Simulation summary

Task: estimate the r2SCAN+rVV10 result for RbSbB₆O₁₂ [#198].
Answer: cell volume V 993.6 Å³, number of atoms in the cell 80 and volume per atom 12.42 Å³

Task: estimate the PET-OMat-S (machine-learned potential) result for TaSi₃Ge₄ [#6].
Answer: cell volume V 186.4 Å³, number of formula units Z 1 and volume per atom 23.30 Å³

Task: estimate the DFT (r2SCAN) result for Mn₆Ni₁₆As₇ [#225].
Answer: cell volume V (Z = 4) 1429 Å³ and volume per atom 12.32 Å³

Q: What does SevenNet-l3i5+D3(BJ) (machine-learned potential) give for W2Mo2S7Se [P3m1]?
A: The cell volume V is 212.6 Å³, the number of atoms in the cell is 12 and the volume per atom is 17.71 Å³.

Task: estimate the SevenNet-l3i5 (machine-learned potential) result for W₃Cu₂Al₄ [#12].
Answer: cell volume V 261.0 Å³ and number of atoms in the cell 18

Task: estimate the DFT (LDA) result for Au3Sn [P-6m2].
Answer: cell volume V 74.05 Å³ and number of atoms in the cell 4

Q: What does DFT (r2SCAN) give for zircon-type AmSiO₄?
A: The cell volume V (24 atoms) is 301.0 Å³.

Task: estimate the DFT-PBEsol result for IrCu5 [R32].
Answer: cell volume V (hexagonal axes, 18 atoms) 214.7 Å³ and volume per atom 11.93 Å³

Q: What does optPBE-vdW give for Zn₄Cu₃ [#139]?
A: The cell volume V (Z = 2) is 190.6 Å³.

Q: What does DFT (r2SCAN) give for La₃Sb₂S [#164]?
A: The cell volume V is 191.3 Å³ and the number of atoms in the cell is 6.

Q: What does DFT (r2SCAN) give for NbMoBN [#63]?
A: The cell volume V (16 atoms) is 168.2 Å³.

Task: estimate the PET-OMAD-S+D3(BJ) (machine-learned potential) result for MgTl₂Se₄ [#166].
Answer: cell volume V (hexagonal axes) 557.9 Å³ and number of atoms in the cell 21

Q: What does DFT-PBE give for LaCoBN [#129]?
A: The cell volume V is 103.1 Å³ and the number of atoms in the cell is 8.

Q: What does MACE-MPA-0 (machine-learned potential) give for HfTa₄MoSi₄ [#83]?
A: The cell volume V (10 atoms) is 154.3 Å³ and the volume per atom is 15.43 Å³.

Q: What does DFT-PBEsol give for Cd2In [I4/mmm]?
A: The cell volume V is 137.9 Å³, the number of atoms in the cell is 6 and the volume per atom is 22.98 Å³.

Q: What does DFT-PBEsol give for CaCuGa₆ [#123]?
A: The cell volume V is 144.5 Å³ and the number of formula units Z is 1.